Calculations on Al₂CS (space group No. 33) with G0W0 with the Bethe-Salpeter equation (from r2SCAN) yield a calculated optical gap by G0W0 and the Bethe-Salpeter equation of 3.93 eV, an energy of the lowest direct exciton by G0W0 and the Bethe-Salpeter equation of 3.93 eV and a calculated binding energy of the exciton that the optical gap counts of 0.20 eV.

With PBEsol+DMFT, we obtain for Hf₃Ni₂Ga (space group No. 123) a largest lasting moment of a d shell in the paramagnet of 0.073 μB, a largest instantaneous moment of a d shell of 1.046 μB and a mass enhancement of the quasiparticles of 1.110.